First-principles data

## tetragonal germanium phosphide (space group I4mm, tetragonal)
PBEsol+D3(BJ) results
density of states within about 0.2 eV of the Fermi level: 0.192 states/eV per atom
mean Fermi velocity: 15.54 10⁵ m/s
energy relative to the P-3m1 structure: -55.47 meV/atom

## Pt-Fe-Co compound Pt2FeCo (space group Imm2, orthorhombic)
r²SCAN results
density of states within about 0.2 eV of the Fermi level: 0.704 states/eV per atom
mean Fermi velocity: 3.696 10⁵ m/s
spin polarisation near the Fermi level: -59.00 %
largest spin moment on one atom: 3.291 μB
orbital moment of the most magnetic element: 0.048 μB

## CaCoRh4P2 (space group Immm), on the lattice of SrCoRh4P2
HSE results
density of states within about 0.2 eV of the Fermi level: 0.396 states/eV per atom

## NbV2C2 (space group R-3m)
SG4 results
density of states within about 0.2 eV of the Fermi level: 0.523 states/eV per atom

## U-Pt compound UPt (space group Cmcm, orthorhombic), (001)-plane biaxial strain: +3.6%, cell clamped out of plane
LDA results
density of states within about 0.2 eV of the Fermi level: 2.524 states/eV per atom
mean Fermi velocity: 1.223 10⁵ m/s
spin polarisation near the Fermi level: 36.19 %

## nickel carbide (Ni3C) (space group R-3c, rhombohedral), under biaxial strain of +2% in the (10-10) plane
SG4 results
density of states within about 0.2 eV of the Fermi level: 0.658 states/eV per atom
energy relative to the unstrained cell: 6.324 meV/atom
mean in-plane stress, positive in tension: 5.412 GPa

## francium silver fluoride (FrAgF5) (space group C2/m, monoclinic)
GGA-PBEsol results
density of states within about 0.2 eV of the Fermi level: 0.073 states/eV per atom
shear modulus (Hill average): 8.01 GPa
Young's modulus (Hill average): 21.28 GPa
Poisson's ratio (Hill average): 0.328
longitudinal speed of sound in a polycrystal: 2.400 km/s
transverse speed of sound in a polycrystal: 1.214 km/s

## ScIn2Te2S2 (space group Cm, monoclinic)
HISS results
density of states within about 0.2 eV of the Fermi level: 0.277 states/eV per atom

## Cr-Pt compound CrPt3 (space group I4/mmm, tetragonal), constrained to the CrAu3 lattice
GGA-PBEsol results
density of states within about 0.2 eV of the Fermi level: 1.573 states/eV per atom
spin polarisation near the Fermi level: 49.70 %
largest spin moment on one atom: 2.861 μB
experiment: unstrained CrPt3 (Pm-3m): ordered moment 2.22 μB (for Cr, 300 K, ordered alloy)

## palladium monosilicide (PdSi) (space group P63/mmc, hexagonal), 3 GPa
GGA-PBEsol results
density of states within about 0.2 eV of the Fermi level: 0.451 states/eV per atom
mean Fermi velocity: 7.242 10⁵ m/s
shear modulus (Hill average): 31.00 GPa
Young's modulus (Hill average): 88.00 GPa
enthalpy relative to the Pnma structure: 177.9 meV/atom
Poisson's ratio (Hill average): 0.419

## zirconium tantalum carbide (ZrTa2C2) (space group Immm, orthorhombic)
SCAN+rVV10 results
density of states within about 0.2 eV of the Fermi level: 0.294 states/eV per atom

## Co7Al2 (space group P-3m1)
HSE03 results
density of states within about 0.2 eV of the Fermi level: 0.332 states/eV per atom
spin polarisation near the Fermi level: -28.37 %
largest spin moment on one atom: 2.300 μB

## Cr-Pd-Cu compound CrPd3Cu3, film with its surfaces parallel to the (0001) planes, thickness: approx. 11 Å, indexing: ordered cell
HSE results
remark: not the ground state; doubtful: the cells may be in different spin or electronic states, so their differences needn't come from the stated change
density of states within about 0.2 eV of the Fermi level: 0.255 states/eV per atom
spin polarisation near the Fermi level: 34.52 %
largest spin moment on one atom: 3.741 μB

## Ni-Ta-Nb-W compound NiTaNb2W4 (space group C2/m, monoclinic)
GGA-PBEsol results
density of states within about 0.2 eV of the Fermi level: 0.808 states/eV per atom

## Ti2MnPd2CoAl2 (space group P-4m2, tetragonal)
HSE results
density of states within about 0.2 eV of the Fermi level: 0.175 states/eV per atom
spin polarisation near the Fermi level: 62.21 %

## lanthanum cobalt germanide (LaCo2Ge2) (space group I4/mmm, tetragonal)
r²SCAN results
density of states within about 0.2 eV of the Fermi level: 0.703 states/eV per atom
Drude plasma energy (mean over directions): 3.832 eV
Drude plasma energy (in the basal plane): 2.974 eV
Drude plasma energy (along c): 5.135 eV
resistivity times mean free path, ρλ (mean over directions): 14.92 10⁻¹⁶ Ω m²
resistivity times mean free path, ρλ (in the basal plane): 21.50 10⁻¹⁶ Ω m²

## rock-salt VN (space group Fm-3m), at 8 GPa
rSCAN results
density of states within about 0.2 eV of the Fermi level: 0.777 states/eV per atom
mean Fermi velocity: 4.613 10⁵ m/s

## magnesium rhodium phosphide (Mg2Rh2P) (space group P4/mbm, tetragonal)
r²SCAN results
density of states within about 0.2 eV of the Fermi level: 0.432 states/eV per atom

## NbMo7 (space group P4/mmm), +3.6% shear strain between [100] and [001]
AM05 results
density of states within about 0.2 eV of the Fermi level: 0.550 states/eV per atom

## Y-Rh-Pt compound Y4Rh3Pt (space group P4/mmm, tetragonal), under biaxial strain of +3% in the (110) plane
rMS-RPBEl results
density of states within about 0.2 eV of the Fermi level: 0.518 states/eV per atom

## Cu-Al compound CuAl4 (space group R-3m, rhombohedral), (10-11) surface plane, 7.3-Å-thick slab
HISS results
remark: doubtful
density of states within about 0.2 eV of the Fermi level: 0.319 states/eV per atom

## ReSeTe (space group P3m1, trigonal), constrained to the CrSeTe lattice
vdW-DF-cx results
density of states within about 0.2 eV of the Fermi level: 0.863 states/eV per atom
mean Fermi velocity: 2.368 10⁵ m/s
spin polarisation near the Fermi level: 71.11 %
largest spin moment on one atom: 0.979 μB

## SnBiSe2 (space group P21/m)
GGA-PBEsol results
density of states within about 0.2 eV of the Fermi level: 0.306 states/eV per atom

## Sc-Hf-In compound Sc2HfIn3 (space group P4/mmm, tetragonal), (101) surface plane, 12.2-Å-thick slab
HSE results
density of states within about 0.2 eV of the Fermi level: 0.559 states/eV per atom